Calculated properties

Calculations on monoclinic BiLuO4 (space group C2/c, #15) with mBJ yield a calculated bandgap energy of 1.79 eV.
With HSE, we obtain for monoclinic CdCu2SiSe2S2 (space group C2, #5) a calculated bandgap energy of 1.88 eV.
Calculations on monoclinic Y2CaSi2S8 (space group Cc, #9) with HSE yield a calculated bandgap energy of 3.75 eV.
Calculations on hexagonal IrHfSi (space group P-62m, #189) with MS2 yield a calculated bandgap energy of 0.00 eV. In the lab, IrHfSi (C37 (Co2Si type), Pnma) shows a band gap of 0 eV (a metal, no gap).